rocksaline MgMoN2 by r²SCAN → mean Bader charge (Mg) 1.72 e, mean Bader charge (Mo) 1.71 e, mean Bader charge (N) -1.72 e
thallium nickel iridium oxide (TlNi2IrO6) in R3 by r2SCAN+U → mean Bader charge (Tl) 1.55 e, mean Bader charge (Ni) 1.35 e, mean Bader charge (Ir) 2.02 e, mean Bader charge (O) -1.05 e
VSBr in P2_1/m by r2SCAN+rVV10 → mean Bader charge (V) 1.49 e, mean Bader charge (S) -0.91 e, mean Bader charge (Br) -0.58 e
Sr4SiAs4 in P-43n by r2SCAN+rVV10 → mean Bader charge (Sr) 1.43 e, mean Bader charge (Si) 0.93 e, mean Bader charge (As) -1.66 e
intermetallic Ba2RhZn2 in C2/m by r²SCAN → mean Bader charge (Ba) 1.13 e, mean Bader charge (Rh) -1.24 e, mean Bader charge (Zn) -0.51 e
SmNiGe3 in Cmmm by r²SCAN → mean Bader charge (Sm) 1.52 e, mean Bader charge (Ni) -0.49 e, mean Bader charge (Ge) -0.34 e
C18H26CuN4O8S2 in P-1 by r2SCAN+rVV10 → mean Bader charge (N) -1.26 e, mean Bader charge (H) 0.14 e, mean Bader charge (Cu) 1.20 e, mean Bader charge (C) 0.25 e, mean Bader charge (O) -1.37 e, mean Bader charge (S) 3.38 e
intermetallic Mo2CrRh9 in P4/mmm by r²SCAN → mean Bader charge (Mo) 1.05 e, mean Bader charge (Cr) 0.99 e, mean Bader charge (Rh) -0.34 e
RbHC4O4Cl6 in C2/c by r2SCAN+rVV10 → mean Bader charge (Rb) 0.90 e, mean Bader charge (H) 0.66 e, mean Bader charge (C) 1.11 e, mean Bader charge (O) -1.26 e, mean Bader charge (Cl) -0.16 e
intermetallic PtCuAl in Fdd2 by r²SCAN → mean Bader charge (Pt) -1.86 e, mean Bader charge (Cu) -0.18 e, mean Bader charge (Al) 2.04 e
barium gallium silicide (Ba3Ga2Si3) in Cmcm by r²SCAN → mean Bader charge (Ba) 1.14 e, mean Bader charge (Ga) -0.45 e, mean Bader charge (Si) -0.84 e
PbReO4F in C2/m by r2SCAN+rVV10 → mean Bader charge (Pb) 1.60 e, mean Bader charge (Re) 2.94 e, mean Bader charge (O) -0.94 e, mean Bader charge (F) -0.76 e
Y3RhZn8 in R3m by r²SCAN → mean Bader charge (Y) 1.53 e, mean Bader charge (Rh) -0.88 e, mean Bader charge (Zn) -0.46 e
Eu3SiO6 in Cmc21 by r²SCAN → mean Bader charge (Eu) 1.94 e, mean Bader charge (Si) 3.29 e, mean Bader charge (O) -1.52 e
Sc7C2Cl10 in C2/m by r²SCAN → mean Bader charge (Sc) 1.74 e, mean Bader charge (C) -2.30 e, mean Bader charge (Cl) -0.76 e
rhodium gallium germanide (RhGa2Ge) in Cmcm by r²SCAN → mean Bader charge (Rh) -0.81 e, mean Bader charge (Ga) 0.25 e, mean Bader charge (Ge) 0.31 e
sodium mercury oxide (Na6HgO4) in P6_3mc by r²SCAN → mean Bader charge (Na) 0.84 e, mean Bader charge (Hg) 0.60 e, mean Bader charge (O) -1.41 e
cesium iridium fluoride (Cs3IrF7) in P4/mbm by r²SCAN → mean Bader charge (Cs) 0.93 e, mean Bader charge (Ir) 2.14 e, mean Bader charge (F) -0.70 e
C8H14O4 in P2_1/c by r2SCAN+rVV10 → mean Bader charge (C) 0.52 e, mean Bader charge (H) 0.04 e, mean Bader charge (O) -1.17 e
sodium mercury palladium chloride (Na2HgPdCl6) in P1 by r2SCAN+rVV10 → mean Bader charge (Na) 0.89 e, mean Bader charge (Hg) 0.89 e, mean Bader charge (Pd) 0.71 e, mean Bader charge (Cl) -0.56 e
C9H6N6 in P-1 by r2SCAN+rVV10 → mean Bader charge (C) 0.78 e, mean Bader charge (H) 0.14 e, mean Bader charge (N) -1.31 e
intermetallic La2Pd4GaAl3 in P-4m2 by r²SCAN → mean Bader charge (La) 1.57 e, mean Bader charge (Pd) -1.86 e, mean Bader charge (Ga) 0.07 e, mean Bader charge (Al) 1.41 e
RbMoO(PO4)Cl in P4/nmm by r2SCAN+U → mean Bader charge (Rb) 0.89 e, mean Bader charge (Mo) 2.65 e, mean Bader charge (P) 3.89 e, mean Bader charge (O) -1.34 e, mean Bader charge (Cl) -0.75 e
francium thallium fluoride (Fr3TlF6) in P2_1/c by r²SCAN → mean Bader charge (Fr) 0.94 e, mean Bader charge (Tl) 1.90 e, mean Bader charge (F) -0.79 e
BaSr4H10 in R-3m by r²SCAN → mean Bader charge (Ba) 1.45 e, mean Bader charge (Sr) 1.53 e, mean Bader charge (H) -0.76 e
SrPd(SO4)2 in R-3 by r²SCAN → mean Bader charge (Sr) 1.73 e, mean Bader charge (Pd) 1.28 e, mean Bader charge (S) 4.05 e, mean Bader charge (O) -1.39 e
intermetallic TiFeNiZn in F-43m by r²SCAN → mean Bader charge (Ti) 1.32 e, mean Bader charge (Fe) -0.39 e, mean Bader charge (Ni) -0.78 e, mean Bader charge (Zn) -0.15 e
thallium silver cobalt fluoride (TlAg2CoF8) in P2/m by r2SCAN+U → mean Bader charge (Tl) 1.90 e, mean Bader charge (Ag) 0.87 e, mean Bader charge (Co) 1.94 e, mean Bader charge (F) -0.70 e
silver tin iridium sulfide (AgSnIrS3) in Cmcm by r²SCAN → mean Bader charge (Ag) 0.18 e, mean Bader charge (Sn) 1.05 e, mean Bader charge (Ir) 0.64 e, mean Bader charge (S) -0.62 e
intermetallic ZnIn5 in C2/m by r²SCAN → mean Bader charge (Zn) -0.08 e, mean Bader charge (In) 0.02 e
intermetallic Mn14FeCo in P4/mmm by r²SCAN → mean Bader charge (Mn) 0.07 e, mean Bader charge (Fe) -0.39 e, mean Bader charge (Co) -0.62 e
scandium ruthenium silicide (Sc4Ru3Si) in P4/mmm by r²SCAN → mean Bader charge (Sc) 1.48 e, mean Bader charge (Ru) -1.55 e, mean Bader charge (Si) -1.30 e